Simulation summary

We ran r2SCAN with HSE06's shift on amorphous 30.7In₂O₃·39.2ZnO·18.3WO₃·11.8SnO₂ (remark: a learned potential made the glass) and found that its calculated Eg (Tauc) is 3.072 eV and its index of refraction at 633 nm is 2.065. When a-Al₀.₈Hf₀.₂O₀.₆₄N₀.₆₄ is calculated with r2SCAN with HSE06's shift (remark: a learned potential made the glass), the calculated Eg (Tauc) is 3.999 eV and the index of refraction at 633 nm is 2.017.